Calculated properties

When tetragonal Fe₃Pt₄Cu (space group P4/mmm) is calculated with r²SCAN, the energy above the convex hull is 22 meV atom⁻¹, the E_coh is 5.39 eV atom⁻¹, the DOS(EF) is 0.59 per eV per atom, the Sommerfeld parameter γ from the bare DOS at EF is 11.04 mJ/(mol K²), the density is 15.22 g cm⁻³ and the formation energy with SOC is -0.297 eV atom⁻¹. When orthorhombic CoRhGe (space group Pnma) (double counting: fixed, bands: r2scan, kelvin: 600) is calculated with r²SCAN+DMFT at 600 K with a fixed double counting, the spectral weight on magnetic ions normalised to the total at the poorer edge of the DMFT energy gap, assigned 0 if there is no gap or a broad band sets it is 0.00 % and the electronic heat capacity coefficient by DMFT is 10.5 mJ/(mol K²). We ran r²SCAN on rhombohedral La₂YAlO₆ (space group R-3) and found that its lowest zone-center optical phonon frequency (negative if imaginary) is 79.82 cm^-1, its average linear CTE at 300 K is 6.800 ppm/K, its macroscopic Grüneisen parameter at 300 K is 1.277, its CP(T = 300 K) is 200.6 J/(mol K) and its entropy S at T = 298.15 K is 218.1 J/(mol K). When orthorhombic TiMoB₂ (space group Pmc2₁) (double counting: fixed, bands: pbesol, kelvin: 600) is calculated with PBEsol+DMFT at 600 K with a fixed double counting, the spectral weight on magnetic ions normalised to the total at the poorer edge of the DMFT energy gap, assigned 0 if there is no gap or a broad band sets it is 0.00 % and the electronic heat capacity coefficient by DMFT is 1.856 mJ/(mol K²). We ran r²SCAN on tetragonal Y₂O₂Te (space group I4/mmm) and found that its lowest zone-center optical phonon frequency (negative if imaginary) is 66.41 cm^-1, its average linear CTE at 300 K is 13.43 ppm/K, its in-plane (⊥ c) coefficient of linear thermal expansion at 300 K is 12.24 ppm/K, its CTE ∥ c at 300 K is 15.79 ppm/K, its macroscopic Grüneisen parameter at 300 K is 1.850 and its CP(T = 300 K) is 108.80 J/(mol K). We ran PBEsol+DMFT on hexagonal SrRuGe₃(11-20) (space group P6₃/mmc) (slab thickness = 6.1 Å) and found that its Sommerfeld constant is 3.830 mJ/(mol K²). We ran r²SCAN+U on tetragonal BiCrWO₆ (space group P4₂nm) and found that its Cv(50 K) is 30.6 J/(mol K), its Cv(100 K) is 72.9 J/(mol K), its Cv(200 K) is 137.7 J/(mol K), its Cv(298 K) is 172.8 J/(mol K), its Cv(600 K) is 208.8 J/(mol K) and its Cv(1000 K) is 218.7 J/(mol K). When BAl3P3As (space group Pmm2) is calculated with r²SCAN, the lowest zone-center optical phonon frequency (negative if imaginary) is 96.08 cm^-1, the average linear CTE at 300 K is 4.023 ppm/K, the macroscopic Grüneisen parameter at 300 K is 0.654, the CP(T = 300 K) is 161.28 J/(mol K) and the entropy S at T = 298.15 K is 160.24 J/(mol K). We ran PBEsol+DMFT on trigonal ScNi₂P₂ (space group P-3m1) and found that its Sommerfeld constant is 13.455 mJ/(mol K²). We ran r²SCAN on cubic Ti₄Cu₂O (space group Fd-3m) and found that its energy above the convex hull is 0.0 meV atom⁻¹, its E_coh is 5.16 eV atom⁻¹, its DOS(EF) is 0.57 per eV per atom, its Sommerfeld parameter γ from the bare DOS at EF is 9.38 mJ/(mol K²) and its density is 6.01 g cm⁻³. When monoclinic MnNbTe₅ (space group P2₁/m) is calculated with r²SCAN+rVV10, the energy above the convex hull is 12 meV atom⁻¹, the E_coh is 3.68 eV atom⁻¹, the DOS(EF) is 0.31 per eV per atom, the Sommerfeld parameter γ from the bare DOS at EF is 5.18 mJ/(mol K²), the density is 6.69 g cm⁻³ and the formation energy with SOC is -0.422 eV atom⁻¹. We ran r²SCAN on hexagonal Hf₃Ru₃Ge₂Si (space group P-62m) and found that its energy above the convex hull is 0.0 meV atom⁻¹, its E_coh is 6.50 eV atom⁻¹, its DOS(EF) is 0.38 per eV per atom, its Sommerfeld parameter γ from the bare DOS at EF is 8.10 mJ/(mol K²), its density is 11.74 g cm⁻³ and its formation energy with SOC is -0.897 eV atom⁻¹.